[SevenNet-l3i5+D3(BJ) (machine-learned potential)] LiGaSe2 (lithium selenogallate) (Pna21, No. 33): volume of the conventional unit cell = 366.6 Å³, number of formula units Z = 4, volume per atom = 22.91 Å³
[r²SCAN+D3(BJ)] ReW3S7Te (P3m1): volume of the conventional unit cell = 225.9 Å³, number of atoms in the cell = 12, volume per atom = 18.83 Å³
[SevenNet-l3i5 (machine-learned potential)] Hg3LiO2 (R-3m, No. 166): volume of the conventional unit cell (hexagonal axes) = 359.2 Å³, number of atoms in the cell = 18, volume per atom = 19.95 Å³
[GGA-PBEsol] Ni2ScSi3 (I4/mmm, No. 139): volume of the conventional unit cell = 333.2 Å³, number of atoms in the cell = 24
[r²SCAN] Co3Fe3Mn2 (R-3m, No. 166) (remark: doubtful): volume of the conventional unit cell (hexagonal axes) = 290.5 Å³, number of formula units Z = 3
[r²SCAN] AlAu5Sn4 (P-1, No. 2): volume of the conventional unit cell (10 atoms) = 216.0 Å³, volume per atom = 21.60 Å³
[r²SCAN+U] Ru2VO6 (P42/mnm): volume of the conventional unit cell = 185.9 Å³, number of atoms in the cell = 18
[PET-MAD-S 1.6 (machine-learned potential)] BRh3Ta (Pm-3m, No. 221): volume of the conventional unit cell = 67.29 Å³, number of atoms in the cell = 5, volume per atom = 13.46 Å³
[GGA-PBEsol] Sc2SiTe (R-3m, No. 166) (remark: doubtful: it relaxed to a cell whose proportions differ from the given one's by over 8%): volume of the conventional unit cell (hexagonal axes, 12 atoms) = 265.9 Å³, volume per atom = 22.16 Å³
[r²SCAN+D3] dolerophanite (copper oxysulfate): volume of the conventional unit cell = 374.7 Å³, number of atoms in the cell = 32, volume per atom = 11.71 Å³
[MS-PBEl] Al4CoNi (P4/mmm, No. 123): volume of the conventional unit cell = 89.80 Å³, number of formula units Z = 1
[GGA-PBE] Ca5O6Zn (P2/m, No. 10): volume of the conventional unit cell = 161.8 Å³, number of formula units Z = 1, volume per atom = 13.48 Å³
[PET-OMat-S (machine-learned potential)] La2CoNiCu2Si4 (P4mm): volume of the conventional unit cell = 165.9 Å³, number of atoms in the cell = 10
[r²SCAN] KAlO2 (potassium aluminate) (Fd-3m, No. 227): volume of the conventional unit cell (Z = 8) = 508.2 Å³
[GGA-PBEsol] Ti2VCN2 (Imm2): volume of the conventional unit cell = 110.1 Å³, number of atoms in the cell = 12
[GGA-PBEsol] Ba2CuSe3 (P-6, No. 174): volume of the conventional unit cell (6 atoms) = 228.1 Å³